First-principles data

According to r²SCAN, cubic Na₆RhH₈ (Fm3̄m) has a total magnetic moment per atom of 0.0 μ_B/atom.